DFT results

Q: What does r²SCAN give for CoNa2S2 [No. 72]?
A: The stiffness coefficient c11 is 51.0 GPa, the stiffness coefficient c12 is 35.4 GPa, the stiffness coefficient c13 is 24.8 GPa, the stiffness coefficient c22 is 63.4 GPa, the stiffness coefficient c23 is 21.7 GPa and the stiffness coefficient c33 is 58.8 GPa.

Q: What does r2SCAN+rVV10 and r2SCAN give for BiMgSbSr2 [No. 36]?
A: The stiffness coefficient c11 is 78.1 GPa, the stiffness coefficient c12 is 25.4 GPa, the stiffness coefficient c13 is 24.1 GPa, the stiffness coefficient c22 is 57.7 GPa, the stiffness coefficient c23 is 21.9 GPa and the stiffness coefficient c33 is 38.1 GPa.